* TlBiMoO5 (P-1): DFT (r2SCAN) volume of the conventional unit cell (Z = 2) 297.1 Å³
* AgCuInGaS4 (I-4): DFT (r2SCAN) volume of the conventional unit cell (16 atoms) 341.6 Å³